{"compound": "(N₂H₆)₂(N₂H₅)₂(P₆O₁₈)", "space_group": "P1̄", "method": "r2SCAN+rVV10", "mean Bader basin volume (P) [Å³]": 2.9, "mean Bader basin volume (O) [Å³]": 17.6, "mean Bader basin volume (N) [Å³]": 13.6, "mean Bader basin volume (H) [Å³]": 2.4}
{"compound": "LaTiPt2Al", "space_group": "I-4m2", "method": "r²SCAN", "mean Bader basin volume (La) [Å³]": 21.3, "mean Bader basin volume (Ti) [Å³]": 11.0, "mean Bader basin volume (Pt) [Å³]": 30.1, "mean Bader basin volume (Al) [Å³]": 8.0}
{"compound": "VSe₃", "space_group": "P2₁/m", "method": "r2SCAN+rVV10", "mean Bader basin volume (V) [Å³]": 9.5, "mean Bader basin volume (Se) [Å³]": 23.7}
{"compound": "Li2NiSn(PO4)2", "space_group": "P21/m", "method": "r2SCAN+U", "mean Bader basin volume (Li) [Å³]": 3.5, "mean Bader basin volume (Ni) [Å³]": 9.5, "mean Bader basin volume (Sn) [Å³]": 21.8, "mean Bader basin volume (P) [Å³]": 2.8, "mean Bader basin volume (O) [Å³]": 15.4}